Calculated properties

Sr3Cu2RhO9 (P-3m1) was studied in r2SCAN meta-GGA, where its bulk modulus K equals 152 GPa.
Within r2SCAN meta-GGA, Hf4Rh5Pt (C2/m) is found to have a bulk modulus K of 207 GPa.
magnesium niobate (MgNb2O6) (C2/m) was studied in r2SCAN meta-GGA, where its bulk modulus K equals 115 GPa.
Within r2SCAN meta-GGA, LaPt6B2 (P6/mmm) is found to have a bulk modulus K of 183 GPa.